{"compound": "BaTiCuAs₂ (barium titanium copper arsenide)", "space_group": "#119", "system": "dilute solid solution of indium", "method": "r2SCAN meta-GGA", "remark": "it replaces Ti", "heat of solution at saturation [eV]": 0.53, "change of volume [Å³ per solute atom]": 8.7}
{"compound": "MnFe6Ga6", "space_group": "Immm", "system": "dilute Pt solute", "method": "r2SCAN meta-GGA", "remark": "it replaces Fe", "heat of solution at saturation [eV]": 0.98, "change of volume [Å³ per solute atom]": 8.5, "solute moment [μB]": 0.2}
{"compound": "WC-type zirconium monotelluride", "system": "dilute solid solution of arsenic", "method": "r2SCAN meta-GGA", "remark": "it replaces Te", "heat of solution at saturation [eV]": 0.21, "change of volume [Å³ per solute atom]": -7.6}
{"compound": "NiPdGe", "space_group": "P4/nmm", "system": "dilute Sc solute", "method": "r2SCAN meta-GGA", "remark": "it replaces Ge", "heat of solution at saturation [eV]": 1.22, "change of volume [Å³ per solute atom]": 5.9}
{"compound": "TaFe2", "space_group": "P63/mmc", "system": "dilute Cu solute", "method": "r2SCAN meta-GGA", "remark": "it replaces Fe", "heat of solution at saturation [eV]": 0.51, "change of volume [Å³ per solute atom]": -1.5}
{"compound": "MgZr₅N₆ (magnesium zirconium nitride)", "space_group": "#12", "system": "dilute solid solution of aluminum", "method": "r2SCAN meta-GGA", "remark": "it replaces Mg", "heat of solution at saturation [eV]": 1.62, "change of volume [Å³ per solute atom]": -3.3}